Simulation summary

PET-MAD-S 1.6 (machine-learned potential) gives Hf3MoC4 (I4/mmm) a unit cell volume of 188.4 Å³ and a number of formula units Z of 2.

r²SCAN+rVV10 gives C11H5AuCl2F5N (P-1) a cell volume (Z = 2) of 635.5 Å³ and a volume per atom of 12.71 Å³.

r²SCAN gives Al3BAs4O16 (I-4) a conventional cell volume of 706.6 Å³ and a number of formula units Z of 2.

r²SCAN gives Ni5Si (Cmmm) a cell volume V of 125.4 Å³ and a number of atoms in the cell of 12.

r²SCAN predicts that TiNb2Zn6 (P6/mmm) has a unit-cell volume of 136.3 Å³ and a number of atoms in the cell of 9.

r²SCAN gives CsRbSb2O6 (Fm-3m) a volume of the unit cell of 544.1 Å³ and a number of formula units Z of 4.

r²SCAN gives AgTlGeH6 (P312) a volume of the unit cell (9 atoms) of 114.7 Å³.

optPBE-vdW gives HfZrSnTe6 (P3m1) a volume of the unit cell of 297.5 Å³, a number of formula units Z of 1 and a volume per atom of 33.06 Å³.

SevenNet-l3i5 (machine-learned potential) gives rock-salt ScAs a volume of the unit cell (8 atoms) of 165.3 Å³.

EAM (force field) predicts that AlPb (P4/mmm) has a cell volume V (Z = 1) of 49.12 Å³ and a volume per atom of 24.56 Å³.

PBE gives Ba2ZrVS6 (P-3m1) a unit cell volume (10 atoms) of 240.8 Å³ and a volume per atom of 24.08 Å³.

MACE-MPA-0 (machine-learned potential) gives MgNi2Al (P4/mmm) a unit cell volume of 52.04 Å³ and a number of atoms in the cell of 4.

PET-OMAD-S (machine-learned potential) gives Hg3SbI3 (Pm) a unit-cell volume of 278.2 Å³, a number of atoms in the cell of 7 and a volume per atom of 39.74 Å³.

r²SCAN gives Ba15Sc16Ir4O45 (C2/m) a cell volume V (160 atoms) of 2264 Å³.

r²SCAN gives LiAg2Cu2 (Cmcm) a unit cell volume of 284.4 Å³, a number of atoms in the cell of 20 and a volume per atom of 14.22 Å³.

EAM (force field) gives TiWTa2 (C2/c) a conventional cell volume of 276.3 Å³ and a number of formula units Z of 4.

r²SCAN+SOC predicts that Ta6O (C2/m) has a volume of the unit cell (Z = 2) of 227.7 Å³.

PET-OMAD-S (machine-learned potential) predicts that SrPdAs (P63/mmc) has a unit cell volume (6 atoms) of 138.8 Å³.

PBEsol predicts that W2MoSi6 (C222) has a volume of the unit cell (Z = 2) of 238.9 Å³ and a volume per atom of 13.27 Å³.

PET-OMAD-S (machine-learned potential) gives W2TiSi3 (Cm) a unit cell volume of 172.0 Å³, a number of formula units Z of 2 and a volume per atom of 14.33 Å³.

r²SCAN predicts that Sc2WO6 (Pbcn) has a volume of the conventional unit cell of 415.1 Å³ and a number of formula units Z of 4.

r²SCAN gives Li3Co5Fe2Se10 (P-4m2) a conventional cell volume (20 atoms) of 439.2 Å³ and a volume per atom of 21.96 Å³.

PET-OMAD-S (machine-learned potential) gives α-CsPbBr3 a volume of the conventional unit cell (5 atoms) of 202.6 Å³.

r²SCAN predicts that Na6Li2Hg (P4/nmm) has a unit cell volume of 545.2 Å³ and a number of formula units Z of 2.